DFT results

compound; symmetry; system; method; remark; result
orthorhombic Fr2PuO3; No. 36; -; r2SCAN+U; -; "main component V_zz of the EFG tensor at Fr 9.27 ×10²¹ V/m²; asymmetry parameter of the electric field gradient at Fr 0.85"
orthorhombic Cu2AuZn5; No. 69; -; r2SCAN; -; "interband part of Im ε(ω) at a photon energy of 0.5 eV 75; interband part of Im ε(ω) at a photon energy of 0.75 eV 27; interband part of Im ε(ω) at a photon energy of 1 eV 14; interband part of Im ε(ω) at a photon energy of 1.25 eV 12; interband part of Im ε(ω) at a photon energy of 1.5 eV 16; interband part of Im ε(ω) at a photon energy of 2 eV 17"
rhombohedral MgZnTi2O6; No. 146; -; r2SCAN; -; "electron effective mass in the ab plane 3.0 m0; effective electron mass in the c direction 10 m0"
LiCaGaF6; P312; neutral F vacancy, 27-atom cell; HSE06; -; "calculated width of the largest electronic gap close to E_F 5.013 eV; calculated HOMO-LUMO energy gap ΔE_HL 1.920 eV; net spin magnetic moment per cell 1 μB; maximum local spin moment 0.167 μB"
monoclinic RbK2NaBr4; No. 10; +3% biaxial strain in the (001) plane; optPBE-vdW; -; "strain-induced change in total energy 3.857 meV atom⁻¹; average of the two in-plane principal stresses (tension taken as positive) 0.602 GPa"
tetragonal LaMgAuSi2; No. 119; -; r2SCAN; -; "unscreened plasma energy of the conduction electrons 3.13 eV; first (lowest) plasmon energy 14.42 eV; α_s (opaque sample) 50 %; visible light transmission (VLT) through a 10 nm film 24 %; energy width ΔE of the hyperbolic window 0.00 eV; ⟨ε_2^inter⟩ (800–2500 nm) 18"
bixbyite In2O3; No. 206; zinc–fluorine complex (Zn_In–F_i); PBE0; "Zn_In–F_i(0) can rearrange into a lower defect; the host may rearrange around Zn_In–F_i(0); Zn_In–F_i can rearrange into a lower defect"; (0/-) level relative to the valence band maximum 1.29 eV
monoclinic YIn3S6; No. 11; at 300 K; r2SCAN; -; "median mean free path (MFP) of heat-conducting phonons 20 nm; median group velocity v_g of the heat carriers 2.2 km s⁻¹; thermal-conductivity-weighted median phonon lifetime 8.6 ps"
hexagonal CaNiO3; No. 194; -; r2SCAN+U; -; conduction-band effective mass 1.50 m0
RbNbB2O6; Pmn21; holes; HSE06+SOC; -; "thermopower at 300 K for a doping level of 1e+18 cm⁻³ 708 uV/K; thermopower at 300 K for a doping level of 1e+19 cm⁻³ 509 uV/K; thermopower at 300 K for a doping level of 1e+20 cm⁻³ 312 uV/K; thermopower at 300 K for a doping level of 1e+21 cm⁻³ 121 uV/K"
SrCaNiWO6; Pc; -; r2SCAN+U; -; "main component V_zz of the EFG tensor at Sr -4.03 ×10²¹ V/m²; asymmetry parameter of the electric field gradient at Sr 0.73; abs(C_Q) for Sr 29.7 MHz; highest nuclear quadrupole resonance frequency of strontium 4.73 MHz; main component V_zz of the EFG tensor at Ca -1.87 ×10²¹ V/m²; asymmetry parameter of the electric field gradient at Ca 0.38"
orthorhombic Ca2FeRh2; No. 71; -; r2SCAN; -; "Ca 3d contribution to N(E_F) in states per eV per Ca atom 0.17; Fe 3d contribution to N(E_F) in states per eV per Fe atom 0.45; Rh 4d contribution to N(E_F) in states per eV per Rh atom 0.33"
orthorhombic Y2GaSbO7; No. 74; at 300 K; r2SCAN; -; "median mean free path (MFP) of heat-conducting phonons 24 nm; median group velocity v_g of the heat carriers 3.8 km s⁻¹; thermal-conductivity-weighted median phonon lifetime 6.5 ps"
hexagonal SnWS2Te2; No. 187; -; rVV10; -; calculated energy band gap 0.00 eV
tetragonal SrFeRhGe2; No. 119; -; r2SCAN; -; "main component V_zz of the EFG tensor at Rh 1.12 ×10²¹ V/m²; asymmetry parameter of the electric field gradient at Rh 0.58; main component V_zz of the EFG tensor at Ge 9.21 ×10²¹ V/m²; asymmetry parameter of the electric field gradient at Ge 0.61; abs(C_Q) for Ge 43.6 MHz; highest nuclear quadrupole resonance frequency of germanium 7.05 MHz"
tetragonal AuB; No. 139; on the lattice of PtB; BLYP; -; "N(E) within ~0.2 eV of E_F 0.456 states/eV per atom; mean Fermi speed 6.616 10⁵ m/s"